[PET-OMAD-S (machine-learned potential)] PtCuSn₆ (space group R3̄, rhombohedral), lattice fixed to that of PtAgSn₆: elastic constant C44 = 10.19 GPa, Poisson's ratio (Hill average) = 0.430, longitudinal speed of sound in a polycrystal = 2.717 km/s, transverse speed of sound in a polycrystal = 0.949 km/s, elastic Debye temperature = 110.7 K
[PET-OMat-S (machine-learned potential)] W₄NiRhAl₆ (space group P3̄m1, trigonal): elastic constant C44 = 75.67 GPa, Poisson's ratio (Hill average) = 0.275, longitudinal speed of sound in a polycrystal = 5.473 km/s, transverse speed of sound in a polycrystal = 3.050 km/s, elastic Debye temperature = 416.6 K
[PET-OMAD-S (machine-learned potential)] Be5Se2Te3 (space group I-4m2): elastic constant C44 = 54.50 GPa, Poisson's ratio (Hill average) = 0.230, longitudinal speed of sound in a polycrystal = 5.016 km/s, transverse speed of sound in a polycrystal = 2.971 km/s, elastic Debye temperature = 361.2 K
[PBEsol] Ca₃Sr₃As₄P₂ (space group P6̄2m, hexagonal): elastic constant C44 = 31.21 GPa, Poisson's ratio (Hill average) = 0.252, longitudinal speed of sound in a polycrystal = 4.744 km/s, transverse speed of sound in a polycrystal = 2.731 km/s, elastic Debye temperature = 301.9 K